Simulation summary

LaSiBO5 (P31) (at 300 K) was studied in r2SCAN, where its lattice thermal conductivity (a) equals 3.1 W/(m K), its lattice thermal conductivity (b) equals 3.1 W/(m K) and its lattice thermal conductivity (c) equals 5.5 W/(m K). Within r2SCAN, rhombohedral ZnAlAsSe (R3m, no. 160) (evaluated at temperature T = 600 K) is found to have a lattice thermal conductivity (a) of 8.6 W/(m K), a lattice thermal conductivity (b) of 8.6 W/(m K) and a lattice thermal conductivity (c) of 7.1 W/(m K). Within r2SCAN+U, β-CoSO4 (evaluated at temperature T = 600 K) is found to have a lattice thermal conductivity (a) of 2.0 W/(m K), a lattice thermal conductivity (b) of 1.6 W/(m K) and a lattice thermal conductivity (c) of 1.5 W/(m K). Within r2SCAN, orthorhombic SrLaAl3O7 (Cmm2, no. 35) (evaluated at temperature T = 300 K) is found to have a lattice thermal conductivity (a) of 3.0 W/(m K), a lattice thermal conductivity (b) of 3.4 W/(m K) and a lattice thermal conductivity (c) of 3.4 W/(m K). Within r2SCAN, Sr2CaIrO6 (P21/c) (at 300 K) is found to have a lattice thermal conductivity (a) of 3.0 W/(m K), a lattice thermal conductivity (b) of 2.8 W/(m K) and a lattice thermal conductivity (c) of 3.2 W/(m K). triclinic C3H4LiN7O (P-1, no. 2) (evaluated at temperature T = 300 K) was studied in r2SCAN+rVV10, where its lattice thermal conductivity (b) equals 2.0 W/(m K) and its lattice thermal conductivity (c) equals 4.1 W/(m K). Within r2SCAN, tetragonal ordered AlAs0.5P0.5 (I-42d, no. 122) (evaluated at temperature T = 300 K) is found to have a lattice thermal conductivity of 46 W/(m K), an isotopically pure lattice thermal conductivity of 46 W/(m K), a lattice thermal conductivity in 100 nm grains of 14 W/(m K), a lattice thermal diffusivity of 28 mm²/s, an isochoric heat capacity of 1.63 MJ/(m³ K) and a heat capacity weighted anharmonic linewidth percent of frequency of 0.36. tetragonal Li2PdF6 (P42/mnm, no. 136) (evaluated at temperature T = 300 K) was studied in r2SCAN, where its lattice thermal conductivity equals 3.2 W/(m K), its isotopically pure lattice thermal conductivity equals 3.3 W/(m K), its lattice thermal conductivity in 100 nm grains equals 2.7 W/(m K), its lattice thermal diffusivity equals 1.0 mm²/s, its isochoric heat capacity equals 3.12 MJ/(m³ K) and its heat capacity weighted anharmonic linewidth percent of frequency equals 4.6. orthorhombic LiCaAs (Pnma, no. 62) (evaluated at temperature T = 600 K) was studied in r2SCAN, where its lattice thermal conductivity (a) equals 2.6 W/(m K), its lattice thermal conductivity (b) equals 2.9 W/(m K) and its lattice thermal conductivity (c) equals 1.9 W/(m K). Within r2SCAN, monoclinic Y2GeO5 (C2/c, no. 15) (evaluated at temperature T = 600 K) is found to have a lattice thermal conductivity of 2.0 W/(m K), an isotopically pure lattice thermal conductivity of 2.0 W/(m K), a lattice thermal conductivity in 100 nm grains of 1.8 W/(m K), a lattice thermal diffusivity of 0.72 mm²/s, an isochoric heat capacity of 2.71 MJ/(m³ K) and a heat capacity weighted anharmonic linewidth percent of frequency of 4.8. Within r2SCAN+rVV10, Ga2GeTe (I-42d) (at 300 K) is found to have a lattice thermal conductivity (a) of 11 W/(m K), a lattice thermal conductivity (b) of 11 W/(m K) and a lattice thermal conductivity (c) of 9.6 W/(m K). tetragonal AgZn2AlS4 (I-42m, no. 121) (evaluated at temperature T = 300 K) was studied in r2SCAN, where its lattice thermal conductivity (a) equals 4.7 W/(m K), its lattice thermal conductivity (b) equals 4.7 W/(m K) and its lattice thermal conductivity (c) equals 3.6 W/(m K). Within r2SCAN+rVV10, monoclinic CrMo2Se4S2 (Pc, no. 7) (evaluated at temperature T = 600 K) (remark: metallic, and in good metals electrons carry most of the heat; the lattice part leaves out scattering by electrons, so may be too high) is found to have a lattice thermal conductivity of 15 W/(m K), an isotopically pure lattice thermal conductivity of 16 W/(m K), a lattice thermal conductivity in 100 nm grains of 9.1 W/(m K), a lattice thermal diffusivity of 7.3 mm²/s, an isochoric heat capacity of 2.08 MJ/(m³ K) and a heat capacity weighted anharmonic linewidth percent of frequency of 0.87. Within r2SCAN, tetragonal BaSm2PdO5 (P4/mbm, no. 127) (evaluated at temperature T = 600 K) is found to have a lattice thermal conductivity (a) of 1.8 W/(m K), a lattice thermal conductivity (b) of 1.8 W/(m K) and a lattice thermal conductivity (c) of 2.1 W/(m K). Mn2V3O8 (C2/m) (at 300 K) was studied in r2SCAN+U, where its lattice thermal conductivity (a) equals 5.2 W/(m K), its lattice thermal conductivity (b) equals 5.0 W/(m K) and its lattice thermal conductivity (c) equals 6.8 W/(m K). Within r2SCAN+rVV10, AgMg2InSe4 (I-42m) (at 300 K) is found to have a lattice thermal conductivity of 2.0 W/(m K), an isotopically pure lattice thermal conductivity of 2.0 W/(m K), a lattice thermal conductivity in 100 nm grains of 1.3 W/(m K), a lattice thermal diffusivity of 1.4 mm²/s, an isochoric heat capacity of 1.45 MJ/(m³ K) and a heat capacity weighted anharmonic linewidth percent of frequency of 2.0. Within r2SCAN, rhombohedral ScAl(BO3)2 (R-3, no. 148) (evaluated at temperature T = 300 K) is found to have a lattice thermal conductivity of 22 W/(m K), an isotopically pure lattice thermal conductivity of 22 W/(m K), a lattice thermal conductivity in 100 nm grains of 14 W/(m K), a lattice thermal diffusivity of 7.9 mm²/s, an isochoric heat capacity of 2.75 MJ/(m³ K) and a heat capacity weighted anharmonic linewidth percent of frequency of 0.83. rhombohedral Sr3SmRhO6 (R-3c, no. 167) (evaluated at temperature T = 600 K) was studied in r2SCAN, where its lattice thermal conductivity (a) equals 2.1 W/(m K), its lattice thermal conductivity (b) equals 2.1 W/(m K) and its lattice thermal conductivity (c) equals 3.5 W/(m K). Within r2SCAN, monoclinic IrWO6 (P21/c, no. 14) (evaluated at temperature T = 300 K) (remark: metallic, and in good metals electrons carry most of the heat; the lattice part leaves out scattering by electrons, so may be too high) is found to have a lattice thermal conductivity (a) of 13 W/(m K), a lattice thermal conductivity (b) of 14 W/(m K) and a lattice thermal conductivity (c) of 15 W/(m K). Within r2SCAN+U, monoclinic FeSn(PO4)2 (P21/m, no. 11) (evaluated at temperature T = 600 K) is found to have a lattice thermal conductivity of 2.9 W/(m K), an isotopically pure lattice thermal conductivity of 2.9 W/(m K), a lattice thermal conductivity in 100 nm grains of 2.3 W/(m K), a lattice thermal diffusivity of 0.98 mm²/s, an isochoric heat capacity of 2.97 MJ/(m³ K) and a heat capacity weighted anharmonic linewidth percent of frequency of 3.8. monoclinic CaCuMnTe3 (P21/m, no. 11) (evaluated at temperature T = 300 K) was studied in r2SCAN+rVV10 (remark: metallic, and in good metals electrons carry most of the heat; the lattice part leaves out scattering by electrons, so may be too high), where its lattice thermal conductivity (a) equals 0.70 W/(m K), its lattice thermal conductivity (b) equals 1.6 W/(m K) and its lattice thermal conductivity (c) equals 0.76 W/(m K). Within r2SCAN+U, monoclinic Ca4FeO5 (C2/m, no. 12) (evaluated at temperature T = 300 K) is found to have a lattice thermal conductivity of 6.7 W/(m K), an isotopically pure lattice thermal conductivity of 6.7 W/(m K), a lattice thermal conductivity in 100 nm grains of 3.9 W/(m K), a lattice thermal diffusivity of 2.5 mm²/s, an isochoric heat capacity of 2.67 MJ/(m³ K) and a heat capacity weighted anharmonic linewidth percent of frequency of 4.0. monoclinic RbSmP4O12 (C2/c, no. 15) (evaluated at temperature T = 600 K) was studied in r2SCAN, where its lattice thermal conductivity equals 0.99 W/(m K), its isotopically pure lattice thermal conductivity equals 0.99 W/(m K), its lattice thermal conductivity in 100 nm grains equals 0.95 W/(m K), its lattice thermal diffusivity equals 0.38 mm²/s, its isochoric heat capacity equals 2.57 MJ/(m³ K) and its heat capacity weighted anharmonic linewidth percent of frequency equals 6.2. Within r2SCAN, triclinic LiTaO3 (P-1, no. 2) (evaluated at temperature T = 300 K) is found to have a lattice thermal conductivity of 5.6 W/(m K), an isotopically pure lattice thermal conductivity of 5.6 W/(m K), a lattice thermal conductivity in 100 nm grains of 3.9 W/(m K), a lattice thermal diffusivity of 2.2 mm²/s, an isochoric heat capacity of 2.51 MJ/(m³ K) and a heat capacity weighted anharmonic linewidth percent of frequency of 3.9. In experiments on LiTaO3 (R3c), the thermal conductivity is 4.04 W/(m K) (single crystal, manufacturer's value).